- chalcanthite (CuSO₄·5H₂O): revPBE (remark: it relaxed far from the starting structure) cell volume (42 atoms) 480.5 Å³
- Ti₆Al₂O (P3̄m1): DFT (r2SCAN) unit cell volume 134.9 Å³, number of atoms in the cell 9